Simulation summary

| Formula | Symmetry | Functional | Result |
|---|---|---|---|
| Pb3MgS4 | P4/mmm | PBEsol | unit cell volume (8 atoms) 191.9 Å³ |
| DyZrPb | P4/nmm | r²SCAN | unit cell volume (6 atoms) 160.4 Å³ |
| tetragonal In1 P1 S4 | I-4, No. 82 | rev-vdW-DF2 | volume of the conventional unit cell (12 atoms) 290.4 Å³ |
| trigonal P2 Sn1 Zn1 | P-3m1, No. 164 | r²SCAN | unit cell volume (Z = 6) 544.3 Å³; volume per atom 22.68 Å³ |